DFT results

DFT-PBE gives InGaAsSb (No. 25) a volume of the unit cell of 120.5 Å³, a number of formula units Z of 1 and a volume per atom of 30.12 Å³.

PET-OMat-S (machine-learned potential) predicts that InGa3Sb4 (R3m) has a conventional cell volume (hexagonal axes, 24 atoms) of 759.6 Å³ and a volume per atom of 31.65 Å³.

PBEsol+D3 predicts that KTlCdSnTe4 (I222) has a cell volume of 500.2 Å³, a number of formula units Z of 2 and a volume per atom of 31.26 Å³.

GFN1-xTB (tight binding) predicts that Al6NP5 (No. 21) has a unit cell volume of 476.8 Å³, a number of formula units Z of 2 and a volume per atom of 19.87 Å³.

rev-vdW-DF2 gives SnCdSe2 (No. 156) a unit-cell volume of 249.5 Å³ and a number of formula units Z of 2.

SevenNet-0 (machine-learned potential) predicts that HfMoN2 (P-6m2) has a unit cell volume of 42.95 Å³ and a number of atoms in the cell of 4.

DFT-HSE06 predicts that tin monosulfide (No. 19) has a unit cell volume (16 atoms) of 423.9 Å³.

DFT-PBE gives NbWCr2N2 (No. 99) a cell volume V of 65.91 Å³ and a number of atoms in the cell of 6.

DFT-r2SCAN gives Co3Ge4 (No. 12) a conventional cell volume (Z = 2) of 196.6 Å³.

DFT-r2SCAN predicts that BaSr2Ti3O9 (No. 123) has a unit cell volume of 183.0 Å³, a number of atoms in the cell of 15 and a volume per atom of 12.20 Å³.

DFT (LDA) gives inverse Heusler Fe2CoSi (F-43m) a unit cell volume of 164.7 Å³ and a number of atoms in the cell of 16.

DFT-PBE gives KBiAlTaO6 (P4mm) a conventional cell volume of 122.9 Å³ and a number of atoms in the cell of 10.

PET-OMat-S (machine-learned potential) gives RbCdSbBr5Cl (No. 1) a cell volume V (Z = 1) of 350.6 Å³.

r2SCAN+U gives monoclinic iron(III) niobate (No. 13) a volume of the conventional unit cell (12 atoms) of 131.3 Å³ and a volume per atom of 10.94 Å³.

DFT-r2SCAN gives CoGaS2Cl (No. 21) a unit cell volume (20 atoms) of 430.0 Å³.

r2SCAN0 predicts that bromargyrite (silver bromide) has a volume of the conventional unit cell (8 atoms) of 195.0 Å³ and a volume per atom of 24.37 Å³.

MACE-MPA-0 (machine-learned potential) gives chalcopyrite BeGeAs2 a cell volume (16 atoms) of 324.7 Å³.

r2SCAN+D3(BJ) predicts that HfTh2O3I6 (Cm) has a volume of the unit cell (Z = 2) of 654.9 Å³ and a volume per atom of 27.29 Å³.

PET-OMat-S (machine-learned potential) predicts that Hf2VGe2 (P4/mbm) has a conventional cell volume of 174.4 Å³, a number of atoms in the cell of 10 and a volume per atom of 17.44 Å³.

PET-MAD-S 1.6 (machine-learned potential) gives Fr2LuAgI2Br4 (No. 139) a unit-cell volume of 763.1 Å³ and a number of formula units Z of 2.

DFT-r2SCAN gives RuPdSb (No. 216) a conventional cell volume (12 atoms) of 221.9 Å³.

revPBE+D3(BJ) predicts that matlockite-type bismuth oxychloride has a volume of the conventional unit cell (6 atoms) of 111.9 Å³ and a volume per atom of 18.64 Å³.

DFT-PBE gives MgCd2SeTe2 (No. 156) a cell volume (6 atoms) of 199.8 Å³ and a volume per atom of 33.30 Å³.

DFT-PBE predicts that BaBeAsH (No. 156) has a unit-cell volume (4 atoms) of 74.12 Å³.